When KSO2Cl in P21 is calculated with r²SCAN, the hull distance is 46 meV per atom, the cohesive energy per atom is 3.70 eV atom⁻¹ and the ρ_calc is 1.99 g/cm³.
When monoclinic NaLi2Bi3S6 (sodium lithium bismuth sulfide) in C2/m, #12 is calculated with r²SCAN, the hull distance is 6 meV per atom, the cohesive energy per atom is 3.25 eV atom⁻¹, the ρ_calc is 5.29 g/cm³ and the formation energy per atom including spin-orbit coupling is -0.763 eV atom⁻¹.